First-principles data

When PdNi2Al [P4/mmm] (-1.5% uniaxial strain along [001], other dimensions held) is calculated with DFT (PBEsol), the DOS within ~0.2 eV of E_F is 0.882 states/eV per atom, the ⟨v_F⟩ is 2.646 10⁵ m/s, the spin polarization ratio near the Fermi energy is -35.47 %, the largest single-site spin moment (m_max) is 0.293 μB, the strain energy is 2.370 meV/atom and the axial stress under uniaxial loading (tensile positive) is -4.137 GPa.